## Ba2PtAu (Fm-3m)
r2SCAN results
Fermi-level DOS including spin-orbit effects: 0.49 per eV per atom

## orthorhombic WP
r2SCAN results
Fermi-level DOS including spin-orbit effects: 0.38 per eV per atom
atomisation energy per atom including spin-orbit effects: 5.86 eV atom⁻¹

## Bi1 La3 O1 (Pm-3m, #221)
r2SCAN+rVV10 results
Fermi-level DOS including spin-orbit effects: 1.01 per eV per atom

## Hf3 S2 Te4 (P3m1, #156)
r2SCAN+rVV10 results
Fermi-level DOS including spin-orbit effects: 0.13 per eV per atom